According to WC, Cu4Al (space group R-3m) has a cell volume V (hexagonal axes, 15 atoms) of 181.2 Å³.